We ran HSE06 (with r²SCAN's spin-orbit coupling added) on Cs2Mg2Te3 (space group C2/m) (gap: HSE06, wavelength: 589, thickness: 500) and found that its calculated band gap with spin-orbit coupling is 2.46 eV and its calculated excess of the least direct gap over the band gap with spin-orbit coupling is 0.06 eV. We ran r2SCAN meta-GGA on RuSi4P4 (space group P1) and found that its strongest Raman line is 256 cm-1, its strongest Raman line percent of area is 20, its strongest Raman line efficiency is 1300 ×10⁻⁹ per cm per sr, its total Raman efficiency is 6400 ×10⁻⁹ per cm per sr and its mean electronic permittivity is 13.46.